Computed values

[r2SCAN+rVV10] ThCu2P2 [No. 164]: energy of formation = -0.9 eV/atom
[r2SCAN meta-GGA] Cu3Te4 [No. 12]: states at the Fermi level = 0.52 per eV per atom
[TASK] BaMgNF [No. 129]: mean electron mass = 0.77 m_e
[r2SCAN meta-GGA] La6Pt13Al4 [No. 229]: bulk modulus = 137 GPa
[r2SCAN meta-GGA] Ti2VIr2CuAl2 [No. 115]: states at the Fermi level per eV per atom of its element (Ti 3d) = 0.30, states at the Fermi level per eV per atom of its element (V 3d) = 0.22, states at the Fermi level per eV per atom of its element (Ir 5d) = 0.18, states at the Fermi level per eV per atom of its element (Cu 3d) = 0.15, states at the Fermi level per eV per atom of its element (Al 3p) = 0.15
[r2SCAN+rVV10 with HSE06 band edges] SnS2 (0001)/InSe (0001) (P-6m2): valence offset (film less substrate) = -1.48 eV, conduction offset (film less substrate) = -0.301 eV
[r2SCAN+rVV10] MgGa2Se4 [R-3m], at 600 K: cubic forces at classical thermal displacements percent of harmonic = 26, four phonon percent of heat carrying phonons scattering = 17, tunnelling percent of conductivity = 3
[r2SCAN meta-GGA] La2AgIn2 [No. 12]: plasma frequency = 2.35 eV, rms Fermi velocity = 2.82 ×10⁵ m/s, resistivity times mean free path = 27.3 ×10⁻¹⁶ Ω m², lowest plasma frequency = 1.89 eV, highest plasma frequency = 2.81 eV, resistivity times mean free path along best axis = 20.3 ×10⁻¹⁶ Ω m²
[r2SCAN meta-GGA] MgRuB4 [No. 55]: states at the Fermi level = 0.29 per eV per atom
[r2SCAN+U] GdxY1−xVO3 (x = 0.75) [No. 62], random solid solution: mixing energy = 0.6 meV/atom, interaction parameter = 0.015 eV per shared site, net spin moment = 0.65 μB/atom, density = 6.92 g/cm³, volume above Vegard's law = 0.0 %
[r2SCAN meta-GGA] ordered Rb0.5Cs0.25K0.25AgSe [No. 12]: mean electron mass = 0.10 m_e
[r2SCAN+U] Fe2Ti3P6O24Te [P1]: magnetisation = 0.15 T
[r2SCAN+U+rVV10] Cs2VBr4Cl2 [No. 69]: mean electron mass = 2.70 m_e
[r2SCAN meta-GGA] Ag2CuPS4 [I-4]: shear modulus = 13.7 GPa, Young's modulus = 38.6 GPa, Poisson ratio = 0.40, density = 4.57 g/cm³, hydrostatic bulk modulus = 66.1 GPa, universal anisotropy index = 0.43
[r2SCAN+rVV10] CsTaW3Te2S6 [No. 194]: energy of formation = -0.9 eV/atom
[r2SCAN meta-GGA] Mg2Zn15Al2 [No. 166]: absorption of a small sphere in water (400 to 700 nm) = 5.6 μm²/μm³, absorption of a small sphere in water (700 to 1350 nm) = 2.1 μm²/μm³
[r2SCAN meta-GGA] SrMg2Si2 [I4/mmm]: absorption of a small sphere in water (400 to 700 nm) = 11 μm²/μm³, absorption of a small sphere in water (700 to 1350 nm) = 2.6 μm²/μm³
[r2SCAN+rVV10] Cs2PbSn2S4 [No. 12]: nearest neighbours (Sn–S) = 2.50 Å, nearest neighbours (Pb–S) = 2.95 Å, nearest neighbours (Cs–S) = 3.38 Å
[r2SCAN + spin-orbit coupling] BaSb2 [No. 11], conduction-band electrons (remark: The undoped crystal's own electrons and holes change the coefficient by 10 μV/K or more up to 10²⁰ per cm³ at 300 K, up to 10²⁰ at 600 K and up to 10²¹ at 900 K, and the second set's often at heavier doping and lower temperature too. Those values hang on the overlap, and on giving electrons and holes the same relaxation time. r2SCAN can close a real gap. HSE06 gives these bands no gap): highest power factor over relaxation time (300 K) = 11 ×10¹⁰ W/(m K² s), highest power factor over relaxation time (600 K) = 32 ×10¹⁰ W/(m K² s), highest power factor over relaxation time (900 K) = 49 ×10¹⁰ W/(m K² s)
[r2SCAN shifted to the HSE06 gap] Na2Tl2OsO6 [No. 12]: calculated onset above band gap = 0.15 eV, onset of direct absorption at 10 per μm = 0.87 eV, efficiency of an ideal solar cell 0.5 μm thick by direct absorption = 5.6 %
[HSE06, as a correction to r2SCAN+rVV10] AgCd2InS4 [No. 8], (010) surface (remark: about 0.8 eV less on a face of like energy): surface ionisation energy by HSE06 = 6.06 eV, surface electron affinity by HSE06 at the most stable face = 4.73 eV
[r2SCAN+rVV10 with HSE06 band edges] InGaAlSb3 [No. 44], H_i center, in the growth that favours it most: formation energy with Fermi level in mid gap = 1.79 eV
[r2SCAN meta-GGA] Mg3Rh3Sb [No. 166]: colour CIELAB (L*) = 82, colour CIELAB (a*) = -5, colour CIELAB (b*) = 5, colour CIELAB (C*) = 8
[r2SCAN meta-GGA] Ca3MgAg2 [P4/mmm]: shear modulus = 14.3 GPa, Young's modulus = 37.6 GPa, Poisson ratio = 0.31, density = 3.68 g/cm³, hydrostatic bulk modulus = 33.3 GPa, universal anisotropy index = 0.52